Simulation summary

Calculations on MgHfB4 (Immm) with DFT-r2SCAN yield a magnetic moment of 0.00 μB/formula unit.

With DFT-r2SCAN, we obtain for Mn2Fe3Ga3 (Pmmm) a magnetic moment of 13.49 μB/formula unit.

With DFT-r2SCAN, we obtain for delafossite CuNbN2 a magnetic moment of 0.00 μB/formula unit.

With DFT-HSE06, we obtain for Ca2LuCo7P3 (I-4m2) (remark: doubtful: the cell isn't fully relaxed; another spin order may be lower) a magnetic moment of 11.06 μB/formula unit.

Calculations on ReCo2Ge (Fm-3m) with DFT-r2SCAN (remark: another spin order may be lower) yield a magnetic moment of 4.92 μB/formula unit.

Calculations on Zn2(BO3)(OH) (P2_1) with DFT-r2SCAN yield a magnetic moment of 0.00 μB/formula unit.

Calculations on AcPt2Tl (P6_3/mmc) with DFT-r2SCAN yield a magnetic moment of 0.00 μB/formula unit.

With optB88-vdW, we obtain for MnCo3PbSi3 (R3) (remark: another spin order may be lower) a magnetic moment of 2.05 μB/formula unit.

With r²SCAN+rVV10, we obtain for RbGdSiS4 (P21) (remark: the magnetic order is undecided) a magnetic moment of 0.00 μB/formula unit.

Calculations on InMo3N5 (C2/m) with DFT-r2SCAN yield a magnetic moment of 0.00 μB/formula unit.

Calculations on Sr2RhO4 (I4/mmm) with DFT-r2SCAN yield a magnetic moment of 1.11 μB/formula unit.

Calculations on TlAgCd2S4 (Pmn2_1) with r²SCAN+rVV10 yield a magnetic moment of 0.00 μB/formula unit.

Calculations on AgCuSe2 (C2/m) with r²SCAN+rVV10 yield a magnetic moment of 0.00 μB/formula unit.

With DFT-r2SCAN, we obtain for Ti2FeAuCo2Al2 (P-4m2) a magnetic moment of 0.00 μB/formula unit.

With AM05+U, we obtain for CdCo2O3 (P3m1) (remark: not the ground state) a magnetic moment of 6.0 μB/formula unit.

With DFT-PBEsol, we obtain for GdCoGe3 (Pmn2_1) (remark: another spin order may be lower) a magnetic moment of 6.95 μB/formula unit.

Calculations on PrOs4Si2 (P4_2/mnm) with DFT-PBE (remark: 4f moments left out) yield a magnetic moment of 0.00 μB/formula unit.

With DFT-r2SCAN, we obtain for Rb2GeF6 (Cc) a magnetic moment of 0.00 μB/formula unit.

With r²SCAN+U, we obtain for MgVO3 (Cmcm) (remark: the magnetic order is undecided) a magnetic moment of 0.00 μB/formula unit.

Calculations on KSbS2 (C2/c) with DFT-PBEsol yield a magnetic moment of 0.00 μB/formula unit.

Calculations on CuIn2TiO6 (Pmmn) with r²SCAN+U yield a magnetic moment of 0.00 μB/formula unit.

With DFT-HSE06, we obtain for cubic SrThO3 a magnetic moment of 0.00 μB/formula unit.

With DFT-PBE, we obtain for LuCuO2 (P63/mmc) a magnetic moment of 0.00 μB/formula unit.

With DFT-r2SCAN, we obtain for Mn2CoNi (Pm-3m) a magnetic moment of 9.03 μB/formula unit.